DFT results

Q: What does Boltzmann equation in the hybrid HSE06 give for Al4SiC4 [Pnma] (temperature: 300)?
A: The mean lattice thermal conductivity in HSE06 at 300 K is 21.13 W/(m K), the mean width of the phonons, as a share of their frequency, at 300 K by the Boltzmann equation in HSE06 is 1.58 % and the share of the lattice thermal conductivity that is tunnelling between modes at 300 K by the Boltzmann equation in HSE06 is 3.53 %.

Task: estimate the HSE06 hybrid DFT result for Sb_Al in a-Al28.57Mg14.29O57.14 (remark: this method missed its lab check; a learned potential made the glass).
Answer: standard deviation over sites of the vertical level above valence band (charge +2 to +1) 0.48 eV, standard deviation over sites of the vertical level above valence band (charge +1 to +2) 0.60 eV, standard deviation over sites of the vertical level above valence band (charge +1 to 0) 0.54 eV, standard deviation over sites of the vertical level above valence band (charge 0 to +1) 0.40 eV and standard deviation over sites of the vertical level above valence band (charge -1 to 0) 0.57 eV

Task: estimate the HSE06 hybrid DFT result for GeHf2C2Sn [I-4m2].
Answer: volume 19.0 Å³ per atom

Q: What does r2SCAN meta-GGA give for LaMg6Ag2 [P4/mmm]?
A: The interband ε2 (0.5 eV) is 77, the interband ε2 (0.75 eV) is 37, the interband ε2 (1 eV) is 29, the interband ε2 (1.25 eV) is 31, the interband ε2 (1.5 eV) is 30 and the interband ε2 (2 eV) is 18.

Q: What does r2SCAN+rVV10 give for Y4BiS2 [Cmcm]?
A: The density is 5.97 g/cm³, the energy above competing phases is 4 meV/atom, the cohesive energy is 5.38 eV/atom and the states at Fermi level is 0.31 per eV per atom.

Task: estimate the HSE06 hybrid DFT result for SrGaNbO5 [C2/c].
Answer: electronic permittivity 3.90, refractive index 1.98, birefringence 0.073, reflectance below the gap 0.108 and electronic polarisability 12.8 Å³ per formula unit

Q: What does HISS give for RuNi2Cu [P-6m2] (under uniaxial strain of -0.75% in the [1-100] direction)?
A: The density of states within about 0.2 eV of the Fermi level is 0.572 states/eV per atom and the mean Fermi velocity is 5.457 10⁵ m/s.

Q: What does r2SCAN+rVV10 give for Sr2GeSe4 [Ama2]?
A: The bulk modulus is 34 GPa.

Task: estimate the r2SCAN+rVV10 result for the (120) face of Hf5Te4 [I4/m].
Answer: work function 3.48 eV

Task: estimate the r2SCAN meta-GGA result for Re2Si [Pbam].
Answer: shear modulus 182 GPa and Young's modulus 457 GPa

Q: What does r2SCAN meta-GGA give for Ni3AuSi6 [R-3m] (remark: metallic, and in good metals electrons carry most of the heat)?
A: The bulk over shear modulus is 2.54, the longitudinal sound speed is 6.18 km/s, the transverse sound speed is 3.14 km/s, the mean sound speed is 3.52 km/s, the Debye temperature is 438 K and the minimum lattice thermal conductivity is 1.2 W/(m K).

Q: What does r2SCAN meta-GGA give for Ho5Ru19P12 [P-62m]?
A: The elastic constant (C11) is 346 GPa, the elastic constant (C12) is 201 GPa, the elastic constant (C13) is 156 GPa, the elastic constant (C33) is 325 GPa and the elastic constant (C44) is 122 GPa.